DFT results

Compound & Space group & Functional & Result \\
\hline
krauskopfite (BaSi$_2$O$_4$(OH)$_2$·2H$_2$O) & - & DFT (r2SCAN) & unit-cell volume (Z = 4) 699.7 Å³; volume per atom 10.29 Å³ \\
monoclinic SrCaSb$_4$ & Pm, #6 & DFT (r2SCAN) & unit cell volume 186.4 Å³; number of formula units Z 1 \\
tetragonal NbAl$_3$ & I4/mmm, #139 & revTPSS & unit cell volume (Z = 4) 250.9 Å³ \\
Ti4CoS8 & C2/m & DFT (PBEsol) & cell volume V 419.9 Å³; number of formula units Z 2; volume per atom 16.15 Å³ \\
orthorhombic BaAg$_2$Ge$_2$ & Fmmm, #69 & hybrid DFT (HSE06) & unit-cell volume 463.3 Å³; number of formula units Z 4; volume per atom 23.16 Å³ \\
γ-SrRh$_2$As$_2$ & - & DFT (r2SCAN) & unit cell volume (Z = 2) 199.2 Å³ \\
tetragonal MgZnGa$_4$Te$_8$ & P$\bar{4}$, #81 & DFT (r2SCAN) & unit-cell volume (14 atoms) 443.8 Å³ \\
rhombohedral MgZnSSe & R3m, #160 & DFT (PBEsol) & conventional cell volume (hexagonal axes) 215.6 Å³; number of formula units Z 3 \\
CoAgMgSb & Pmn21 & MACE-MPA-0 (machine-learned potential) & volume of the unit cell (8 atoms) 140.2 Å³; volume per atom 17.53 Å³ \\
tetragonal Ba$_3$In$_2$O$_5$Se & P4/mmm, #123 & DFT (r2SCAN) & volume of the conventional unit cell 208.8 Å³; number of atoms in the cell 11 \\
Ti3Ni3In2Ga & Amm2 & DFT (PBEsol) & unit cell volume 267.3 Å³; number of atoms in the cell 18; volume per atom 14.85 Å³ \\
cubic V$_6$CuNi & Pm$\bar{3}$, #200 & r2SCAN+SOC & unit cell volume 101.0 Å³; number of formula units Z 1 \\
Cs2PbClI3 & Immm & hybrid DFT (HSE06) & unit cell volume 707.6 Å³; number of atoms in the cell 14 \\
triclinic Pd$_4$Au$_7$ & P$\bar{1}$, #2 & DFT (r2SCAN) & unit cell volume (Z = 1) 182.4 Å³ \\
tetragonal HgPbBi$_2$ & P4/mmm, #123 & PET-OMat-S (machine-learned potential) & volume of the conventional unit cell 121.1 Å³; number of formula units Z 1; volume per atom 30.27 Å³ \\
θ-CuGa2 & P4/mmm & vdW-DF-cx & cell volume V 46.32 Å³; number of atoms in the cell 3 \\